Formula	Symmetry	Method	Result
cubic La₂MgY	Fm3̄m, cubic	r2SCAN+SOC	unit-cell volume (Z = 4) 533.3 Å³; volume per atom 33.33 Å³
monoclinic AgCO₂	P2₁/c, monoclinic	r2SCAN+rVV10	unit-cell volume 186.1 Å³; number of atoms in the cell 16
HgVO3	P-1	HSEsol	unit-cell volume (10 atoms) 140.9 Å³
MoFeGa2Ge2	P-4m2	DFT-LDA	unit-cell volume (Z = 1) 91.08 Å³